Simulation summary

Y2Ag3Si (Fmmm) by DFT (r2SCAN) → unit cell volume (Z = 8) 1025 Å³
Ba₂PdTeO₆ (#225) by DFT (r2SCAN) → unit cell volume (40 atoms) 568.4 Å³, volume per atom 14.21 Å³
Li₃Ba₂AgBi₄ (#115) by r2SCAN+rVV10 → unit cell volume (Z = 1) 278.3 Å³, volume per atom 27.83 Å³
CuAlSi2P4 (I-4) by hybrid DFT (HSE06) → unit cell volume 296.2 Å³, number of atoms in the cell 16
LaCoB (#129) by r2SCAN+rVV10 → conventional cell volume 106.5 Å³, number of formula units Z 2
RuAg (Pm-3m) by PET-OMAD-S (machine-learned potential) → cell volume V 29.73 Å³, number of atoms in the cell 2, volume per atom 14.86 Å³
IrRhAl₆ (#187) by DFT-PBEsol → volume of the unit cell 114.0 Å³, number of atoms in the cell 8
Y₂Rh₃CuGe₄ (#115) by DFT (r2SCAN) → cell volume (10 atoms) 174.8 Å³, volume per atom 17.48 Å³
MgCo₃Zn₂ (#156) by DFT (r2SCAN) → volume of the conventional unit cell (78 atoms) 1041 Å³
LaSn₂Pb (#123) by DFT-PBE → cell volume V 115.7 Å³, number of atoms in the cell 4
ThNiSb (#62) by DFT (r2SCAN) → unit cell volume 275.0 Å³, number of formula units Z 4
K₂PdCl₃Br (#38) by vdW-DF-cx → volume of the unit cell 410.4 Å³, number of formula units Z 2
Th3P4-type Nd₃Te₄ by optB86b-vdW → volume of the unit cell 850.4 Å³, number of formula units Z 4, volume per atom 30.37 Å³
InSi3C3N (Pm) by DFT-PBEsol → cell volume 90.51 Å³, number of atoms in the cell 8
IrCo₃Al₄ (#123) by optB88-vdW → unit cell volume 98.39 Å³, number of formula units Z 1
MgTiCuZn (#216) by hybrid DFT (HSE06) → volume of the conventional unit cell 245.3 Å³, number of atoms in the cell 16, volume per atom 15.33 Å³